Crystal & Symmetry & Theory & Remark & Result \\
\hline
Pt$_{3}$Co$_{3}$V$_{2}$ & Pmmm, no. 47 & DFT-r2SCAN & - & energy above the ground-state hull 59 meV/atom; cohesive energy 5.41 eV atom⁻¹; DOS at E$_{F}$ 0.70 per eV per atom; bare Sommerfeld coefficient 13.12 mJ/(mol K²); calculated density 13.68 g/cc; ΔE$_{f}$ with SOC -0.336 eV atom⁻¹ \\
BiPtDy & F$\bar{4}$3m, no. 216 & DFT-r2SCAN & 4f levels left out & energy above the ground-state hull 0.0 meV/atom; DOS at E$_{F}$ 0.013 per eV per atom; bare Sommerfeld coefficient 0.09 mJ/(mol K²); calculated density 12.59 g/cc; ΔE$_{f}$ with SOC -1.136 eV atom⁻¹ \\